| Compound | Space group | System | Functional | Remark | Result |
|---|---|---|---|---|---|
| RbYSeTe | R3m | - | PBEsol | - | electron band mass 0.48 m0 |
| C20H14F4I2N2O4 | P-1 | - | r2SCAN+rVV10 | - | single-crystal elastic constant C24 -0.9 GPa; single-crystal elastic constant C25 -1.9 GPa; single-crystal elastic constant C26 1.0 GPa; single-crystal elastic constant C34 -12.3 GPa; single-crystal elastic constant C35 -6.7 GPa; single-crystal elastic constant C36 4.6 GPa |
| L12 YbAl3 | - | - | r²SCAN | - | perceptual lightness L* 83; CIE a* 0.00; CIELAB yellow-blue coordinate b* -3; chroma C* 3 |
| La2Rh4GaSi3 | P-4m2 | - | r²SCAN | - | number of electrons in occupied 4s states per Ga atom 1.1; occupied Ga 4s band centre relative to EF -6.87 eV; number of electrons in occupied 4p states per Ga atom 2.0; occupied Ga 4p band centre relative to EF -3.56 eV; number of electrons in occupied 3p states per Si atom 2.7; occupied Si 3p band centre relative to EF -3.54 eV |
| Li2CaI4 | Cmmm | - | PBEsol | - | electron band mass 0.65 m0 |
| AlTiTaO6 | P42nm | - | Meep, on r2SCAN with the gap of HSE06 | - | WGP extinction ratio at 193 nm 30.1 dB; transmission of the wire grid at 193 nm 29 % |
| C8H10Cl2O2Ru | P-1 | - | r2SCAN+rVV10 | - | enthalpy of formation -0.30 eV atom⁻¹ |
| Y3CuAl3 | P-1 | neutral Al vacancy (next to 2 Al), 28-atom cell | PBEsol | - | electronic density of states near the Fermi level (within about 0.4 eV) 0.935 states/eV per atom |
| PmMo3(BO3)4 | R32 | - | r2SCAN+U | - | in-plane (ab) hole effective mass 9.3 m0; hole effective mass along c 17 m0 |
| γ-Ni2Zn11 | - | - | r²SCAN | - | bare plasma frequency ωpl 4.56 eV; root mean square (RMS) electron velocity on the Fermi surface 10.4 ×10⁵ m/s; product of resistivity and mean free path 25.8 ×10⁻¹⁶ Ω m² |
| Cs2NpBr4F2 | C2/m | 237Np Mössbauer spectrum | r²SCAN | - | Np isomer shift δ (vs. NpAl2) -5 mm/s |
| Ba3YFe2O8 | P-3m1 | - | r2SCAN+U | - | saturation magnetization 0.45 T; spin polarization at the Fermi level 100 % |
| CoNiPt2 | P-1 | - | PBEsol+DMFT | - | long-time d-shell moment in the paramagnet (maximum over sites) 1.403 μ_B; instantaneous d-shell moment (maximum over sites) 1.840 μ_B; ratio of the quasiparticle effective mass to the band mass 2.536 |
| MgZr4(PO4)6 | Pc | - | r²SCAN | - | energy separation ΔE to the next valence band 0.00 eV |
| Li2B2Se5 | C2/c | holes | HSE06 with spin–orbit coupling | - | thermoelectric power at 900 K and a carrier density of 1e+18 cm⁻³ 706 μV K⁻¹; thermoelectric power at 900 K and a carrier density of 1e+19 cm⁻³ 508 μV K⁻¹; thermoelectric power at 900 K and a carrier density of 1e+20 cm⁻³ 316 μV K⁻¹; thermoelectric power at 900 K and a carrier density of 1e+21 cm⁻³ 152 μV K⁻¹ |
| RbNaZn2As2 | P-3m1 | - | PET-OMat-S (machine-learned potential) | - | lowest optical phonon frequency at Γ (imaginary shown as negative) 44.54 cm-1 |
| RbK2TbV2O8 | P-3m1 | - | r²SCAN | - | size of the K NMR quadrupolar coupling CQ 0.891 MHz; highest zero-field quadrupole resonance frequency of the K nuclei 0.446 MHz; main component Vzz of the EFG tensor at V -2.66 ×10²¹ V/m²; EFG asymmetry parameter η at the V site 0.00; size of the V NMR quadrupolar coupling CQ 3.34 MHz; highest zero-field quadrupole resonance frequency of the V nuclei 0.716 MHz |
| 4H-SiC | - | complex formed by a P atom occupying a C lattice site and an Al atom occupying a Si lattice site | HSE06 | shallow levels aren't counted | only stable defect charge 0 e |
| DyCuSn | P63mc | n-type conduction | HSE06 | - | thermoelectric power at room temperature and a carrier density of 1e+18 cm⁻³ -10 μV K⁻¹; thermoelectric power at room temperature and a carrier density of 1e+19 cm⁻³ -10 μV K⁻¹; thermoelectric power at room temperature and a carrier density of 1e+20 cm⁻³ -11 μV K⁻¹; thermoelectric power at room temperature and a carrier density of 1e+21 cm⁻³ -11 μV K⁻¹ |
| crystalline MoScN2/amorphous HfO2 stack | - | - | r2SCAN with HSE06 band edges | a learned potential made the glass; doubtful | hole barrier height 4.253 eV |
| K3VO4 | P213 | - | r2SCAN+U | - | enthalpy of formation -2.30 eV atom⁻¹ |
| Li4ZrNbTe2O12 | P1 | - | PBEsol+DMFT at 600 K | - | DMFT magnetic-ion character of the band-edge states (lesser of the two edge values, 0 if there is no gap or a broad band defines it) 0.00 % |
| YRhPdIn | F-43m | - | PBEsol | - | electronic density of states near the Fermi level (within about 0.2 eV) 0.675 states/eV per atom; average Fermi velocity 4.796 10⁵ m/s; orientationally averaged unscreened plasma frequency 5.356 eV; direction-averaged ρλ 9.896 10⁻¹⁶ Ω m² |
| ScAm2TaO6 | P21/c | - | r²SCAN | - | number of electrons in occupied 5d states per Ta atom 2.4; mean energy of the filled tantalum 5d states measured from the valence band edge -6.96 eV; number of electrons in occupied 2p states per O atom 4.9; mean energy of the filled oxygen 2p states measured from the valence band edge -5.72 eV |